Simulation summary

With DFT (r2SCAN), we obtain for SrZnO2 (#62) a mass-specific heat capacity at 300 K of 0.467 J/g·K. Calculations on fergusonite GdTaO4 (#15) with DFT (r2SCAN) yield a mass-specific heat capacity at 300 K of 0.290 J/g·K.